DFT results

DFT-HSE06 run on TiIn in P4/mmm, #123 finished: frequency of the lowest Γ-point optical mode (negative values denote imaginary frequencies) = 174.4 cm^-1
DFT-HSE06 run on Ti7Br16 in P2_1/c, #14 finished: maximum absolute site-projected moment within Ti spheres = 1.60 Bohr magnetons
DFT-r2SCAN run on amorphous B–Si–Ba–O–N (16.1 at.% B, 13.3 at.% Si, 10.9 at.% Ba, 56.2 at.% O and 3.6 at.% N) (remark: a learned potential made the glass) finished: εs = 7.464
r2SCAN+rVV10 with HSE06 band edges run on C22H24N4O4Zn in P-1, #2, V(O) defect, site 2i at 0.12 0.82 0.14 (remark: further charges may be stable) finished: (+2/0) level relative to the valence band maximum = 0.60 eV, (+2/0) level's depth below the conduction band minimum = 2.26 eV
DFT-PBEsol run on Mn2InTaO6 in R3, #146, Tl(In) defect, 1 in 4 finished: total spin magnetic moment of the cell = 0.000 Bohr magnetons, largest on-site spin moment = 4.114 Bohr magnetons
DFT-r2SCAN run on TlPd3O4 in Fm-3m, #225 finished: nearest-neighbour bond length d(Pd–O) = 2.01 angstrom, nearest-neighbour bond length d(Tl–O) = 2.36 angstrom, nearest-neighbour bond length d(Tl–Pd) = 3.40 angstrom
DFT-r2SCAN run on VPtGa in P6_3/mmc, #194 (remark: not the ground state; doubtful; without LO-TO splitting) finished: highest Γ-point phonon frequency = 242 cm^-1
DFT-r2SCAN run on ScCoSn in Pnma, #62 finished: crystallographic density Dx = 6.65 g cm⁻³, energy relative to competing phases = 22 meV/atom, cohesive energy (E_coh) = 4.46 eV/atom, density of states at the Fermi level = 0.32 per eV per atom
DFT-r2SCAN run on Zn2HfO4 in C2/m finished: E_form = -2.57 eV/atom
r2SCAN+rVV10 run on F-43m CdSe(110) on Fd-3m Gd2Sn2O7(110) finished: interfacial work of separation = 0.506 J/m^2, shortest interatomic distance across the interface = 2.18 angstrom, interfacial dipole shift = 0.400 eV
DFT-r2SCAN run on SmZnSn in P63/mmc finished: average volume per atom = 24.0 Å³/atom
DFT-r2SCAN run on Cu2MgO4 in I41/a, at 300 K finished: frequency at which the normalised accumulated lattice thermal conductivity for 100 nm crystallites reaches 50% = 97 cm^-1, frequency at which the normalised accumulated lattice thermal conductivity for 100 nm crystallites reaches 90% = 304 cm^-1
DFT-r2SCAN run on Mg4Zn12SeS15 in R3m, #160 finished: E_form = -1.13 eV/atom
DFT-r2SCAN run on W/F-terminated diamond(111) Schottky junction finished: interface energy = -1.91 J/m^2
DFT-r2SCAN run on ErPtZn in Pnma, #62 finished: density of electronic states at εF = 0.43 per eV per atom
DFT-PBEsol run on LaVGe3 in P6_3/mmc, #194 finished: net spin moment = 0.00 μB per atom